First-principles data

Calculations on triclinic WMoCuLi$_2$O$_8$ [P1, #1] with PBE (remark: another spin order may be lower) yield a total magnetic moment per formula unit of 1.00 μB.
With r2SCAN, we obtain for tetragonal Ga$_6$Ni$_2$RuCo$_3$ [I4mm, #107] (remark: another spin order may be lower) a total magnetic moment per formula unit of 0.79 μB.
Calculations on Ag4ZnGa3O8 [R-3m] with r2SCAN yield a total magnetic moment per formula unit of 0.00 μB.
Calculations on Lu1 O6 Sb3 [R-3] with r2SCAN yield a total magnetic moment per formula unit of 0.00 μB.
Calculations on orthorhombic PdNi$_2$Ta [Pmmn, #59] with r2SCAN yield a total magnetic moment per formula unit of 0.00 μB.
With r2SCAN, we obtain for cubic IrRuMnGe [F-43m, #216] a total magnetic moment per formula unit of 0.00 μB.
With HSE06, we obtain for triclinic Ag$_4$AuRu$_3$S$_8$O$_{32}$ [P-1, #2] a total magnetic moment per formula unit of 3.00 μB.
Calculations on NaZr6Co3NiSiAs6 [P3m1] with r2SCAN yield a total magnetic moment per formula unit of 0.00 μB.